r2SCAN run on intermetallic Sc8OsAg2 [C2/m] finished: energy above the convex hull = 0.0 meV per atom, energy of cohesion = 4.44 eV/atom, D(EF) = 0.30 per eV per atom, Sommerfeld parameter γ from the bare DOS at EF = 7.7 mJ/(mol K²), density ρ = 5.38 g/cc, SOC-corrected formation energy = -0.251 eV/atom
r2SCAN+rVV10 run on barium silver selenide (BaAg3Se3) [P6_3/m] finished: energy above the convex hull = 128 meV per atom, energy of cohesion = 3.49 eV/atom, D(EF) = 0.60 per eV per atom, Sommerfeld parameter γ from the bare DOS at EF = 9.94 mJ/(mol K²), density ρ = 5.74 g/cc